DFT results

Task: estimate the r2SCAN with spin–orbit coupling result for mobile holes (h⁺) in RbAuF6 (space group No. 148) (remark: The holes are so heavy that they may hop rather than move in bands, which the calculation assumes).
Answer: Seebeck coefficient at 900 K (doping 1e+18 per cm³) 856 μV/K, Seebeck coefficient at 900 K (doping 1e+19 per cm³) 657 μV/K, Seebeck coefficient at 900 K (doping 1e+20 per cm³) 458 μV/K and Seebeck coefficient at 900 K (doping 1e+21 per cm³) 256 μV/K

Task: estimate the r2SCAN with spin–orbit coupling result for n-type conduction in SrYAuSe3 (space group No. 11) (remark: The undoped crystal's own electrons and holes change the coefficient by 10 μV/K or more up to 10¹⁸ per cm³ at 600 K and up to 10¹⁹ at 900 K, and the second set's often at heavier doping and lower temperature too. Those values hang on the gap, and on giving electrons and holes the same relaxation time. r2SCAN usually makes a gap too narrow. HSE06 gives these bands a gap of 0.91 eV).
Answer: Seebeck coefficient at 900 K (doping 1e+18 per cm³) -132 μV/K, Seebeck coefficient at 900 K (doping 1e+19 per cm³) -232 μV/K and Seebeck coefficient at 900 K (doping 1e+20 per cm³) -171 μV/K

Q: What does r2SCAN with spin–orbit coupling give for n-type conduction in MgB2O4 (space group No. 15)?
A: The Seebeck coefficient at 900 K (doping 1e+18 per cm³) is -570 μV/K, the Seebeck coefficient at 900 K (doping 1e+19 per cm³) is -373 μV/K and the Seebeck coefficient at 900 K (doping 1e+20 per cm³) is -187 μV/K.

Q: What does HSE06 with spin–orbit coupling give for holes in Sr2Ca2As2O (space group I4/mmm)?
A: The Seebeck coefficient at 900 K (doping 1e+18 per cm³) is 648 μV/K, the Seebeck coefficient at 900 K (doping 1e+19 per cm³) is 450 μV/K, the Seebeck coefficient at 900 K (doping 1e+20 per cm³) is 258 μV/K and the Seebeck coefficient at 900 K (doping 1e+21 per cm³) is 105 μV/K.

Task: estimate the r2SCAN with spin–orbit coupling result for n-type conduction in BaSr2Si3O9 (space group No. 2).
Answer: Seebeck coefficient at 900 K (doping 1e+18 per cm³) -535 μV/K, Seebeck coefficient at 900 K (doping 1e+19 per cm³) -338 μV/K and Seebeck coefficient at 900 K (doping 1e+20 per cm³) -156 μV/K

Q: What does HSE06 with spin–orbit coupling give for n-type conduction in InGaO2 (space group No. 166)?
A: The Seebeck coefficient at 900 K (doping 1e+18 per cm³) is 65 μV/K, the Seebeck coefficient at 900 K (doping 1e+19 per cm³) is 53 μV/K, the Seebeck coefficient at 900 K (doping 1e+20 per cm³) is -91 μV/K and the Seebeck coefficient at 900 K (doping 1e+21 per cm³) is -106 μV/K.

Q: What does r2SCAN with spin–orbit coupling give for mobile holes (h⁺) in monoclinic Ga2Se3?
A: The Seebeck coefficient at 900 K (doping 1e+18 per cm³) is 696 μV/K, the Seebeck coefficient at 900 K (doping 1e+19 per cm³) is 498 μV/K, the Seebeck coefficient at 900 K (doping 1e+20 per cm³) is 304 μV/K and the Seebeck coefficient at 900 K (doping 1e+21 per cm³) is 130 μV/K.

Q: What does r2SCAN with spin–orbit coupling give for mobile holes (h⁺) in La3ScO6 (space group No. 148) (remark: The holes are so heavy that they may hop rather than move in bands, which the calculation assumes)?
A: The Seebeck coefficient at 900 K (doping 1e+18 per cm³) is 863 μV/K, the Seebeck coefficient at 900 K (doping 1e+19 per cm³) is 665 μV/K, the Seebeck coefficient at 900 K (doping 1e+20 per cm³) is 466 μV/K and the Seebeck coefficient at 900 K (doping 1e+21 per cm³) is 269 μV/K.

Q: What does r2SCAN with spin–orbit coupling give for electrons in Zn2Sn2SbAs3 (space group C2) (remark: The undoped crystal's own electrons and holes change the coefficient by 10 μV/K or more up to 10¹⁸ per cm³ at 600 K and up to 10¹⁹ at 900 K, and the second set's often at heavier doping and lower temperature too. Those values hang on the gap, and on giving electrons and holes the same relaxation time. r2SCAN usually makes a gap too narrow. HSE06 gives these bands a gap of 0.46 eV)?
A: The Seebeck coefficient at 900 K (doping 1e+18 per cm³) is -115 μV/K, the Seebeck coefficient at 900 K (doping 1e+19 per cm³) is -181 μV/K and the Seebeck coefficient at 900 K (doping 1e+20 per cm³) is -150 μV/K.

Task: estimate the r2SCAN with spin–orbit coupling result for n-type conduction in Bi4V2O11 (space group No. 8).
Answer: Seebeck coefficient at 900 K (doping 1e+18 per cm³) -738 μV/K, Seebeck coefficient at 900 K (doping 1e+19 per cm³) -540 μV/K, Seebeck coefficient at 900 K (doping 1e+20 per cm³) -343 μV/K and Seebeck coefficient at 900 K (doping 1e+21 per cm³) -160 μV/K

Q: What does HSE06 with spin–orbit coupling give for n-type conduction in KBa4Sb3O (space group No. 140)?
A: The Seebeck coefficient at 900 K (doping 1e+18 per cm³) is -752 μV/K, the Seebeck coefficient at 900 K (doping 1e+19 per cm³) is -555 μV/K, the Seebeck coefficient at 900 K (doping 1e+20 per cm³) is -355 μV/K and the Seebeck coefficient at 900 K (doping 1e+21 per cm³) is -148 μV/K.

Task: estimate the HSE06 with spin–orbit coupling result for mobile holes (h⁺) in Sn2P2S6 (space group No. 148).
Answer: Seebeck coefficient at 900 K (doping 1e+18 per cm³) 738 μV/K, Seebeck coefficient at 900 K (doping 1e+19 per cm³) 540 μV/K, Seebeck coefficient at 900 K (doping 1e+20 per cm³) 342 μV/K and Seebeck coefficient at 900 K (doping 1e+21 per cm³) 152 μV/K

Q: What does r2SCAN with spin–orbit coupling give for n-type conduction in Hf3TiO8 (space group No. 121)?
A: The Seebeck coefficient at 900 K (doping 1e+18 per cm³) is -803 μV/K, the Seebeck coefficient at 900 K (doping 1e+19 per cm³) is -604 μV/K, the Seebeck coefficient at 900 K (doping 1e+20 per cm³) is -406 μV/K and the Seebeck coefficient at 900 K (doping 1e+21 per cm³) is -210 μV/K.

Task: estimate the HSE06 with spin–orbit coupling result for holes in SrMg5Bi4 (space group P-3m1).
Answer: Seebeck coefficient at 900 K (doping 1e+18 per cm³) -79 μV/K, Seebeck coefficient at 900 K (doping 1e+19 per cm³) -67 μV/K and Seebeck coefficient at 900 K (doping 1e+20 per cm³) 49 μV/K

Task: estimate the r2SCAN with spin–orbit coupling result for n-type conduction in YAgOTe (space group No. 129).
Answer: Seebeck coefficient at 900 K (doping 1e+18 per cm³) -781 μV/K, Seebeck coefficient at 900 K (doping 1e+19 per cm³) -583 μV/K, Seebeck coefficient at 900 K (doping 1e+20 per cm³) -386 μV/K and Seebeck coefficient at 900 K (doping 1e+21 per cm³) -194 μV/K

Q: What does HSE06 with spin–orbit coupling give for holes in Te2O3F2 (space group P-1)?
A: The Seebeck coefficient at 900 K (doping 1e+18 per cm³) is 788 μV/K, the Seebeck coefficient at 900 K (doping 1e+19 per cm³) is 589 μV/K, the Seebeck coefficient at 900 K (doping 1e+20 per cm³) is 391 μV/K and the Seebeck coefficient at 900 K (doping 1e+21 per cm³) is 191 μV/K.

Q: What does HSE06 with spin–orbit coupling give for n-type conduction in YCuW2O8 (space group No. 2)?
A: The Seebeck coefficient at 900 K (doping 1e+18 per cm³) is -745 μV/K, the Seebeck coefficient at 900 K (doping 1e+19 per cm³) is -547 μV/K, the Seebeck coefficient at 900 K (doping 1e+20 per cm³) is -349 μV/K and the Seebeck coefficient at 900 K (doping 1e+21 per cm³) is -157 μV/K.

Task: estimate the r2SCAN with spin–orbit coupling result for electrons in Ge4TeSe3 (space group Pmn21) (remark: The undoped crystal's own electrons and holes change the coefficient by 10 μV/K or more up to 10¹⁸ per cm³ at 600 K and up to 10¹⁹ at 900 K, and the second set's often at heavier doping and lower temperature too. Those values, of which some even have their sign reversed, hang on the gap, and on giving electrons and holes the same relaxation time. r2SCAN usually makes a gap too narrow. HSE06 gives these bands a gap of 0.81 eV).
Answer: Seebeck coefficient at 900 K (doping 1e+18 per cm³) 25 μV/K, Seebeck coefficient at 900 K (doping 1e+19 per cm³) -374 μV/K, Seebeck coefficient at 900 K (doping 1e+20 per cm³) -292 μV/K and Seebeck coefficient at 900 K (doping 1e+21 per cm³) -146 μV/K

Q: What does HSE06 with spin–orbit coupling give for holes in TiTeSe4 (space group Imma)?
A: The Seebeck coefficient at 900 K (doping 1e+18 per cm³) is 181 μV/K, the Seebeck coefficient at 900 K (doping 1e+19 per cm³) is 245 μV/K and the Seebeck coefficient at 900 K (doping 1e+20 per cm³) is 161 μV/K.

Task: estimate the r2SCAN with spin–orbit coupling result for n-type conduction in SrCuSF (space group No. 129).
Answer: Seebeck coefficient at 900 K (doping 1e+18 per cm³) -511 μV/K, Seebeck coefficient at 900 K (doping 1e+19 per cm³) -316 μV/K and Seebeck coefficient at 900 K (doping 1e+20 per cm³) -141 μV/K

Task: estimate the HSE06 with spin–orbit coupling result for holes in Ba3V2S8 (space group R-3m).
Answer: Seebeck coefficient at 900 K (doping 1e+18 per cm³) 701 μV/K, Seebeck coefficient at 900 K (doping 1e+19 per cm³) 503 μV/K, Seebeck coefficient at 900 K (doping 1e+20 per cm³) 311 μV/K and Seebeck coefficient at 900 K (doping 1e+21 per cm³) 151 μV/K

Task: estimate the HSE06 with spin–orbit coupling result for n-type conduction in In5GaF8 (space group No. 82).
Answer: Seebeck coefficient at 900 K (doping 1e+18 per cm³) -680 μV/K, Seebeck coefficient at 900 K (doping 1e+19 per cm³) -482 μV/K, Seebeck coefficient at 900 K (doping 1e+20 per cm³) -286 μV/K and Seebeck coefficient at 900 K (doping 1e+21 per cm³) -102 μV/K

Task: estimate the r2SCAN with spin–orbit coupling result for mobile holes (h⁺) in La2TeO6 (space group No. 19) (remark: The holes are so heavy that they may hop rather than move in bands, which the calculation assumes).
Answer: Seebeck coefficient at 900 K (doping 1e+18 per cm³) 833 μV/K, Seebeck coefficient at 900 K (doping 1e+19 per cm³) 634 μV/K, Seebeck coefficient at 900 K (doping 1e+20 per cm³) 436 μV/K and Seebeck coefficient at 900 K (doping 1e+21 per cm³) 237 μV/K

Q: What does HSE06 with spin–orbit coupling give for electrons in wurtzite-stannite Cu2CdGeS4 (space group Pmn21)?
A: The Seebeck coefficient at 900 K (doping 1e+18 per cm³) is -429 μV/K, the Seebeck coefficient at 900 K (doping 1e+19 per cm³) is -238 μV/K and the Seebeck coefficient at 900 K (doping 1e+20 per cm³) is -94 μV/K.

Task: estimate the r2SCAN with spin–orbit coupling result for n-type conduction in BaSrTiO4 (space group No. 107).
Answer: Seebeck coefficient at 900 K (doping 1e+18 per cm³) -640 μV/K, Seebeck coefficient at 900 K (doping 1e+19 per cm³) -442 μV/K, Seebeck coefficient at 900 K (doping 1e+20 per cm³) -244 μV/K and Seebeck coefficient at 900 K (doping 1e+21 per cm³) -65 μV/K

Task: estimate the HSE06 with spin–orbit coupling result for electrons in CaSeO4 (space group I41/a).
Answer: Seebeck coefficient at 900 K (doping 1e+18 per cm³) -555 μV/K, Seebeck coefficient at 900 K (doping 1e+19 per cm³) -358 μV/K and Seebeck coefficient at 900 K (doping 1e+20 per cm³) -174 μV/K

Q: What does HSE06 give for mobile holes (h⁺) in double perovskite Cs2NaTbCl6?
A: The Seebeck coefficient at 900 K (doping 1e+18 per cm³) is 838 μV/K, the Seebeck coefficient at 900 K (doping 1e+19 per cm³) is 640 μV/K, the Seebeck coefficient at 900 K (doping 1e+20 per cm³) is 441 μV/K and the Seebeck coefficient at 900 K (doping 1e+21 per cm³) is 244 μV/K.

Q: What does HSE06 give for mobile holes (h⁺) in NdAgPb (space group No. 186)?
A: The Seebeck coefficient at 900 K (doping 1e+18 per cm³) is -29 μV/K, the Seebeck coefficient at 900 K (doping 1e+19 per cm³) is -28 μV/K, the Seebeck coefficient at 900 K (doping 1e+20 per cm³) is -24 μV/K and the Seebeck coefficient at 900 K (doping 1e+21 per cm³) is 28 μV/K.

Task: estimate the HSE06 with spin–orbit coupling result for electrons in SrBiO3 (space group C2/c).
Answer: Seebeck coefficient at 900 K (doping 1e+18 per cm³) -585 μV/K, Seebeck coefficient at 900 K (doping 1e+19 per cm³) -390 μV/K, Seebeck coefficient at 900 K (doping 1e+20 per cm³) -204 μV/K and Seebeck coefficient at 900 K (doping 1e+21 per cm³) -75 μV/K

Task: estimate the HSE06 with spin–orbit coupling result for holes in Sr2ZnGe2OS6 (space group P-421m).
Answer: Seebeck coefficient at 900 K (doping 1e+18 per cm³) 794 μV/K, Seebeck coefficient at 900 K (doping 1e+19 per cm³) 595 μV/K, Seebeck coefficient at 900 K (doping 1e+20 per cm³) 397 μV/K and Seebeck coefficient at 900 K (doping 1e+21 per cm³) 198 μV/K

Q: What does r2SCAN with spin–orbit coupling give for n-type conduction in Ge7Si25 (space group No. 1) (remark: The undoped crystal's own electrons and holes change the coefficient by 10 μV/K or more up to 10¹⁸ per cm³ at 600 K and up to 10¹⁹ at 900 K, and the second set's often at heavier doping and lower temperature too. Those values hang on the gap, and on giving electrons and holes the same relaxation time. r2SCAN usually makes a gap too narrow. HSE06 gives these bands a gap of 1.03 eV)?
A: The Seebeck coefficient at 900 K (doping 1e+18 per cm³) is -148 μV/K, the Seebeck coefficient at 900 K (doping 1e+19 per cm³) is -420 μV/K, the Seebeck coefficient at 900 K (doping 1e+20 per cm³) is -257 μV/K and the Seebeck coefficient at 900 K (doping 1e+21 per cm³) is -97 μV/K.

Task: estimate the r2SCAN with spin–orbit coupling result for n-type conduction in ε-CoSi (remark: The undoped crystal's own electrons and holes change the coefficient by 10 μV/K or more up to 10²⁰ per cm³ at 300 K, up to 10²¹ at 600 K and up to 10²¹ at 900 K, and the second set's often at heavier doping and lower temperature too. Those values, of which some even have their sign reversed, hang on the overlap, and on giving electrons and holes the same relaxation time. HSE06 gives these bands no gap).
Answer: Seebeck coefficient at 900 K (doping 1e+18 per cm³) -33 μV/K, Seebeck coefficient at 900 K (doping 1e+19 per cm³) -33 μV/K, Seebeck coefficient at 900 K (doping 1e+20 per cm³) -38 μV/K and Seebeck coefficient at 900 K (doping 1e+21 per cm³) -73 μV/K